DFT results

Within r²SCAN, NaIn5S8 [F-43m] is found to have an energy separation ΔE to the next valence band of 0.00 eV. Within PBEsol, Ti3Sn [Pm-3m] (+1% uniaxial strain parallel to [111]) (remark: without LO-TO splitting) is found to have a highest Γ-point phonon frequency of 249 cm^-1. brownmillerite Sr2ScGaO5 was studied in r²SCAN shifted to the HSE06 gap, where its refractive index at 589 nm for light polarized along a equals 1.87, its refractive index n along [010] at λ = 589 nm equals 1.90 and its real part of the refractive index for E ∥ c at 589 nm equals 1.88. an InAlP (62.5% In)/Al0.1875Ga0.8125As0.75P0.25 heterostructure on a (001) GaAs substrate was studied in HSE06 with spin–orbit coupling, where its barrier height for electrons going from In0.625Al0.375P to Al0.1875Ga0.8125As0.75P0.25 equals -0.023 eV, its barrier height for holes going from In0.625Al0.375P to Al0.1875Ga0.8125As0.75P0.25 equals -0.430 eV, its calculated energy gap of In0.625Al0.375P equals 2.185 eV and its calculated energy gap of Al0.1875Ga0.8125As0.75P0.25 equals 1.731 eV. Within r²SCAN+rVV10, the neutral Sb vacancy in PrSbTe [P4/nmm] (Sb-rich) is found to have an E_f (unrelaxed) of 1.30 eV and a ΔM_tot (excluding 4f moments) of 0.0 μ_B. Within r²SCAN, Sc5NiIn2 [Pbam] is found to have a volume of 21 Å³ per atom. the strontium nickel molybdate (101) surface [I4/m] (terminated by half a plane of Ni, with O beneath, from the bulk band edges) was studied in r²SCAN+U, where its CBM depth below vacuum equals 2.4 eV. Fr4FeSbCl12 [P4/mmm] was studied in r²SCAN+U+rVV10, where its magnitude of ms(Fe) with SOC equals 4.08 μ_B.